Simulation summary

NaSr3TaO6 [R-3c] by r²SCAN => 50 K vibrational entropy 18 J/(mol K), 100 K vibrational entropy 72 J/(mol K), 200 K vibrational entropy 178 J/(mol K), 298 K vibrational entropy 263 J/(mol K), 600 K vibrational entropy 437 J/(mol K), 1000 K vibrational entropy 572 J/(mol K)
Sn2SiO6 [P2_1] by PET-MAD, harmonic, on a structure that the potential relaxed and DFT didn't => first phononic band gap edge ratio from a machine-learned interatomic potential (upper/lower, 1 when there is no gap) 1.09, zero-point energy from a machine-learned potential 82.2 meV atom⁻¹, vibrational entropy at 298 K from a machine-learning potential 144.9 J/(mol K)
Rh2GaAs [P21/c] by r²SCAN => E_above_hull 61 meV atom⁻¹, cohesive energy per atom 4.72 eV atom⁻¹, DOS(EF) 0.41 per eV per atom, unenhanced Sommerfeld coefficient γ 3.88 mJ/(mol K²), volumetric mass density 9.49 g/cm3
TiCuAl [Cmcm] by r²SCAN => E_above_hull 48 meV atom⁻¹, cohesive energy per atom 4.41 eV atom⁻¹, DOS(EF) 0.48 per eV per atom, unenhanced Sommerfeld coefficient γ 3.39 mJ/(mol K²), volumetric mass density 5.35 g/cm3
Na3Sr2YbBiAs2 [Amm2] by r²SCAN+rVV10 => E_above_hull 76 meV atom⁻¹, cohesive energy per atom 2.98 eV atom⁻¹, DOS(EF) 0.10 per eV per atom, unenhanced Sommerfeld coefficient γ 2.07 mJ/(mol K²), volumetric mass density 5.23 g/cm3, E_form (SOC) -0.941 eV atom⁻¹
NbRuMo4 [Cmmm] by PBEsol+DMFT => Sommerfeld parameter γ 13.404 mJ/(mol K²)
TiNi2In [Fm-3m] by GGA-PBEsol => lowest optical phonon frequency at Γ (imaginary shown as negative) 117.5 1/cm, isotropically averaged linear thermal expansion coefficient (TEC) at 300 K 12.73 ppm/K, Grüneisen parameter at 300 K 2.174, Cp at 300 K 99.00 J/(mol K), S at 298.15 K 138.96 J/(mol K)
Ca5In2Sb [I4/mcm] by r²SCAN => E_above_hull 59 meV atom⁻¹, cohesive energy per atom 2.89 eV atom⁻¹, DOS(EF) 0.68 per eV per atom, unenhanced Sommerfeld coefficient γ 12.80 mJ/(mol K²), volumetric mass density 3.61 g/cm3, E_form (SOC) -0.674 eV atom⁻¹
Ge–Sb–Te glass (32 at.% Ge, 34 at.% Sb and 34 at.% Te) by r²SCAN+rVV10 (remark: a learned potential made the glass) => lattice vibrational entropy at 300 K 5.50 k_B per atom, zero-point energy 21.0 meV atom⁻¹
Ca2RhAl [R3m] by r²SCAN+rVV10 => E_above_hull 119 meV atom⁻¹, cohesive energy per atom 3.96 eV atom⁻¹, DOS(EF) 0.61 per eV per atom, unenhanced Sommerfeld coefficient γ 5.72 mJ/(mol K²), volumetric mass density 3.07 g/cm3
Yb2Cr2C3 [C2/m] by r²SCAN => E_above_hull 0.0 meV atom⁻¹, cohesive energy per atom 5.09 eV atom⁻¹, DOS(EF) 0.51 per eV per atom, unenhanced Sommerfeld coefficient γ 8.47 mJ/(mol K²), volumetric mass density 8.65 g/cm3, E_form (SOC) -0.271 eV atom⁻¹
CaMgIn3 [I-4m2] by r²SCAN => E_above_hull 43 meV atom⁻¹, cohesive energy per atom 2.57 eV atom⁻¹, DOS(EF) 0.22 per eV per atom, unenhanced Sommerfeld coefficient γ 2.65 mJ/(mol K²), volumetric mass density 5.08 g/cm3